Calculations on Ga2SiS (I-42d) with rev-vdW-DF2 yield a unit cell volume of 351.2 Å³, a number of atoms in the cell of 16 and a volume per atom of 21.95 Å³.
With r2SCAN, we obtain for Zn2PtNi3La4 (Cm, #8) a unit cell volume (20 atoms) of 420.5 Å³.
Calculations on In2ZnIr2RhY3 (Amm2, #38) with r2SCAN yield a unit cell volume (18 atoms) of 367.2 Å³ and a volume per atom of 20.40 Å³.
Calculations on TlKSe2 (I4/mcm, #140) with PBE yield a unit cell volume (Z = 4) of 496.0 Å³ and a volume per atom of 31.00 Å³.